BBi [Im-3] / r²SCAN+rVV10 / cell volume per atom: 21.9 Å3/atom
ordered Ta0.5Nb0.5Pd2 [Cmmm], +2% (001) biaxial strain / HSEsol / theoretical energy band gap: 0.00 eV